Computed values

| crystal | space group | theory | remark | net magnetic moment [μB/formula unit] |
|---|---|---|---|---|
| Mn5Ge | Cmmm | WC | doubtful | 2.99 |
| spinel Lu2MgS4 | - | HSE06 hybrid DFT | - | 0.00 |
| CsMgFeSe2S | Cmcm | r2SCAN+rVV10 | - | 0.00 |
| LiHfO(AsO4) | Pnma | r2SCANh | - | 0.00 |
| Mo2O3(PO4)2 | C2/m | r2SCAN+U | - | 0.00 |
| HfSnSe4 (hafnium tin selenide) | Pmc21 | r2SCAN+rVV10 | - | 0.00 |
| RbLaSe2 (rubidium lanthanum selenide) | R-3m | r2SCAN+rVV10 | - | 0.00 |
| Co7Ir intermetallic | P-6m2 | r2SCAN meta-GGA | - | 13.2 |
| Mo5ReSbTe7 | P1 | r2SCAN meta-GGA | - | 0.00 |
| CoPt2Cu intermetallic | I4/mmm | r2SCAN meta-GGA | another spin order may be lower | 2.65 |
| Sc3FeS6 (scandium iron sulfide) | R-3 | HSE06 hybrid DFT | doubtful: the run may have ended in a false, metastable or unconverged electronic or spin state; another spin order may be lower | 4.0 |
| NaLiSb2 (sodium lithium antimonide) | P21/c | r2SCAN+rVV10 | - | 0.00 |
| Rb3MgCo2F9 (rubidium magnesium cobalt fluoride) | P4/mmm | PBE+U | - | 0.00 |
| Ba2La3Si3O12F | P63/m | r2SCAN meta-GGA | - | 0.00 |
| InWN3 (indium tungsten nitride) | Pbca | r2SCAN meta-GGA | - | 0.00 |
| Sm6NpO12 (samarium neptunium oxide) | R-3 | r2SCAN meta-GGA | 4f moments left out; the magnetic order is undecided | 1.00 |